Computed values

Within PET-OMat-S (machine-learned potential), ordered Mg0.75Cd0.25O (Cmmm, orthorhombic) is found to have a cell volume of 172.0 Å³ and a number of atoms in the cell of 16.